## ScTi2Ru4Bi(110) surface [I4/mmm]
RPBE results
remark: on the TiRu side of (110), nearest to Ru
RPBE energy barrier for dissociative chemisorption of N2(g): 0.08 eV